First-principles data

* ilmenite-type ZnGeO3, (10-11) surface plane, 16.5 Å thick layer: HSE06 surface electron affinity (EA) 4.51 eV
* LuCu2O4 in I41/a, (211) surface, ending in O over Cu, from the bulk band edges: r²SCAN surface electron affinity (EA) 5.21 eV
* orthorhombic RhLaO3 in Pnma, no. 62, (001) surface plane, top layer 2 O, then O, from the bulk band edges: HSE06 surface electron affinity (EA) 3.19 eV
* CsAuTe in Pmma, (001) surface, ending in CsTe over 2 Au, from the bulk band edges: r2SCAN+rVV10 surface electron affinity (EA) 2.28 eV